monoclinic KMo₂O₂(PO₄)(P₂O₇) (C2/c, No. 15) by r2SCAN+U => Pugh's ductility index (B/G) 1.60, longitudinal elastic wave velocity (vl) 4.57 km s⁻¹, shear wave velocity 2.67 km s⁻¹, average acoustic velocity 2.96 km s⁻¹, θD 364 K, minimal lattice thermal conductivity (k_min) 0.94 W m⁻¹ K⁻¹
cubic perovskite BaGeO₃ by r2SCAN => Pugh's ductility index (B/G) 1.38, longitudinal elastic wave velocity (vl) 6.84 km s⁻¹, shear wave velocity 4.15 km s⁻¹, average acoustic velocity 4.59 km s⁻¹, θD 596 K, minimal lattice thermal conductivity (k_min) 1.6 W m⁻¹ K⁻¹
tetragonal MgZrZn (I4mm, No. 107) by r2SCAN (remark: metallic, and in good metals electrons carry most of the heat) => Pugh's ductility index (B/G) 1.68, longitudinal elastic wave velocity (vl) 5.04 km s⁻¹, shear wave velocity 2.90 km s⁻¹, average acoustic velocity 3.22 km s⁻¹, θD 358 K, minimal lattice thermal conductivity (k_min) 0.84 W m⁻¹ K⁻¹
tetragonal Pr₂Pd₂Pb (P4/mbm, No. 127) by r2SCAN (remark: metallic, and in good metals electrons carry most of the heat) => Pugh's ductility index (B/G) 2.79, longitudinal elastic wave velocity (vl) 3.55 km s⁻¹, shear wave velocity 1.75 km s⁻¹, average acoustic velocity 1.96 km s⁻¹, θD 201 K, minimal lattice thermal conductivity (k_min) 0.46 W m⁻¹ K⁻¹
hexagonal Zr₃NiIrPtAl₃ (P6̄, No. 174) by r2SCAN (remark: metallic, and in good metals electrons carry most of the heat) => Pugh's ductility index (B/G) 2.41, longitudinal elastic wave velocity (vl) 5.40 km s⁻¹, shear wave velocity 2.79 km s⁻¹, average acoustic velocity 3.12 km s⁻¹, θD 362 K, minimal lattice thermal conductivity (k_min) 0.92 W m⁻¹ K⁻¹
rhombohedral MgAgAu₄Al₂ (R3̄m, No. 166) by r2SCAN (remark: metallic, and in good metals electrons carry most of the heat) => Pugh's ductility index (B/G) 6.62, longitudinal elastic wave velocity (vl) 3.51 km s⁻¹, shear wave velocity 1.25 km s⁻¹, average acoustic velocity 1.42 km s⁻¹, θD 165 K, minimal lattice thermal conductivity (k_min) 0.51 W m⁻¹ K⁻¹
tetragonal Mg₆MnVO₈ (P4/mmm, No. 123) by r2SCAN+U => Pugh's ductility index (B/G) 1.42, longitudinal elastic wave velocity (vl) 8.94 km s⁻¹, shear wave velocity 5.39 km s⁻¹, average acoustic velocity 5.96 km s⁻¹, θD 834 K, minimal lattice thermal conductivity (k_min) 2.4 W m⁻¹ K⁻¹
BaZnBiSb (I4/mmm) by r2SCAN+rVV10 (remark: metallic, and in good metals electrons carry most of the heat) => Pugh's ductility index (B/G) 1.63, longitudinal elastic wave velocity (vl) 3.22 km s⁻¹, shear wave velocity 1.87 km s⁻¹, average acoustic velocity 2.08 km s⁻¹, θD 197 K, minimal lattice thermal conductivity (k_min) 0.39 W m⁻¹ K⁻¹
monoclinic InSb₂Se (Cm, No. 8) by r2SCAN+rVV10 (remark: metallic, and in good metals electrons carry most of the heat) => Pugh's ductility index (B/G) 1.84, longitudinal elastic wave velocity (vl) 2.98 km s⁻¹, shear wave velocity 1.68 km s⁻¹, average acoustic velocity 1.86 km s⁻¹, θD 181 K, minimal lattice thermal conductivity (k_min) 0.38 W m⁻¹ K⁻¹
BaAl2Cl8 (P2/c) by r2SCAN+rVV10 => Pugh's ductility index (B/G) 2.90, longitudinal elastic wave velocity (vl) 2.64 km s⁻¹, shear wave velocity 1.28 km s⁻¹, average acoustic velocity 1.44 km s⁻¹, θD 139 K, minimal lattice thermal conductivity (k_min) 0.30 W m⁻¹ K⁻¹
orthorhombic Sr₃MgCu₃ (Cmcm, No. 63) by r2SCAN (remark: metallic, and in good metals electrons carry most of the heat) => Pugh's ductility index (B/G) 2.08, longitudinal elastic wave velocity (vl) 3.53 km s⁻¹, shear wave velocity 1.91 km s⁻¹, average acoustic velocity 2.13 km s⁻¹, θD 212 K, minimal lattice thermal conductivity (k_min) 0.45 W m⁻¹ K⁻¹
Ba4ZrRu3O12 (R-3m) by r2SCAN => Pugh's ductility index (B/G) 2.91, longitudinal elastic wave velocity (vl) 5.35 km s⁻¹, shear wave velocity 2.60 km s⁻¹, average acoustic velocity 2.92 km s⁻¹, θD 360 K, minimal lattice thermal conductivity (k_min) 1.0 W m⁻¹ K⁻¹
monoclinic Hf₂Ti₃Sb₂ (C2/m, No. 12) by r2SCAN (remark: metallic, and in good metals electrons carry most of the heat) => Pugh's ductility index (B/G) 1.86, longitudinal elastic wave velocity (vl) 4.63 km s⁻¹, shear wave velocity 2.59 km s⁻¹, average acoustic velocity 2.88 km s⁻¹, θD 314 K, minimal lattice thermal conductivity (k_min) 0.73 W m⁻¹ K⁻¹
tetragonal Ti₄VN₄ (I4/m, No. 87) by r2SCAN (remark: metallic, and in good metals electrons carry most of the heat) => Pugh's ductility index (B/G) 1.46, longitudinal elastic wave velocity (vl) 8.99 km s⁻¹, shear wave velocity 5.38 km s⁻¹, average acoustic velocity 5.95 km s⁻¹, θD 814 K, minimal lattice thermal conductivity (k_min) 2.3 W m⁻¹ K⁻¹
tetragonal Ca₂MgAu₃Ga₄ (P4̄m2, No. 115) by r2SCAN (remark: metallic, and in good metals electrons carry most of the heat) => Pugh's ductility index (B/G) 3.53, longitudinal elastic wave velocity (vl) 3.60 km s⁻¹, shear wave velocity 1.63 km s⁻¹, average acoustic velocity 1.84 km s⁻¹, θD 201 K, minimal lattice thermal conductivity (k_min) 0.51 W m⁻¹ K⁻¹
orthorhombic HfNbMo₆ (Amm2, No. 38) by r2SCAN (remark: metallic, and in good metals electrons carry most of the heat) => Pugh's ductility index (B/G) 2.54, longitudinal elastic wave velocity (vl) 5.76 km s⁻¹, shear wave velocity 2.93 km s⁻¹, average acoustic velocity 3.28 km s⁻¹, θD 384 K, minimal lattice thermal conductivity (k_min) 1.0 W m⁻¹ K⁻¹
monoclinic YPSe (P2₁/m, No. 11) by r2SCAN (remark: metallic, and in good metals electrons carry most of the heat) => Pugh's ductility index (B/G) 1.53, longitudinal elastic wave velocity (vl) 5.42 km s⁻¹, shear wave velocity 3.20 km s⁻¹, average acoustic velocity 3.55 km s⁻¹, θD 381 K, minimal lattice thermal conductivity (k_min) 0.86 W m⁻¹ K⁻¹
tetragonal YIr₄Sn₆ (I4̄2m, No. 121) by r2SCAN (remark: metallic, and in good metals electrons carry most of the heat) => Pugh's ductility index (B/G) 2.26, longitudinal elastic wave velocity (vl) 4.45 km s⁻¹, shear wave velocity 2.35 km s⁻¹, average acoustic velocity 2.62 km s⁻¹, θD 281 K, minimal lattice thermal conductivity (k_min) 0.66 W m⁻¹ K⁻¹
trigonal LiSrMoF₆ (P312, No. 149) by r2SCAN+U => Pugh's ductility index (B/G) 2.69, longitudinal elastic wave velocity (vl) 4.71 km s⁻¹, shear wave velocity 2.35 km s⁻¹, average acoustic velocity 2.63 km s⁻¹, θD 322 K, minimal lattice thermal conductivity (k_min) 0.88 W m⁻¹ K⁻¹
monoclinic Tl₃InO₃ (P2₁/m, No. 11) by r2SCAN+rVV10 => Pugh's ductility index (B/G) 1.87, longitudinal elastic wave velocity (vl) 2.28 km s⁻¹, shear wave velocity 1.27 km s⁻¹, average acoustic velocity 1.42 km s⁻¹, θD 159 K, minimal lattice thermal conductivity (k_min) 0.38 W m⁻¹ K⁻¹
Ba3Te2S (P-3m1) by r2SCAN+rVV10 => Pugh's ductility index (B/G) 1.76, longitudinal elastic wave velocity (vl) 3.60 km s⁻¹, shear wave velocity 2.05 km s⁻¹, average acoustic velocity 2.28 km s⁻¹, θD 199 K, minimal lattice thermal conductivity (k_min) 0.37 W m⁻¹ K⁻¹
rhombohedral Li₂IrCl₆ (R3̄, No. 148) by r2SCAN+rVV10 => Pugh's ductility index (B/G) 1.72, longitudinal elastic wave velocity (vl) 3.06 km s⁻¹, shear wave velocity 1.75 km s⁻¹, average acoustic velocity 1.95 km s⁻¹, θD 212 K, minimal lattice thermal conductivity (k_min) 0.49 W m⁻¹ K⁻¹
orthorhombic NiIn₅ (Pmma, No. 51) by r2SCAN (remark: metallic, and in good metals electrons carry most of the heat) => Pugh's ductility index (B/G) 2.67, longitudinal elastic wave velocity (vl) 3.38 km s⁻¹, shear wave velocity 1.69 km s⁻¹, average acoustic velocity 1.90 km s⁻¹, θD 201 K, minimal lattice thermal conductivity (k_min) 0.48 W m⁻¹ K⁻¹
tetragonal Na₄SnS₄ (P4̄2₁c, No. 114) by r2SCAN => Pugh's ductility index (B/G) 2.15, longitudinal elastic wave velocity (vl) 3.98 km s⁻¹, shear wave velocity 2.13 km s⁻¹, average acoustic velocity 2.38 km s⁻¹, θD 247 K, minimal lattice thermal conductivity (k_min) 0.56 W m⁻¹ K⁻¹